Calculated properties

NbRe2 in #139 | optB88-vdW | unit cell volume (6 atoms) 96.48 Å³
YAl in Pbcm | DFT-r2SCAN | volume of the unit cell 376.6 Å³ | number of formula units Z 8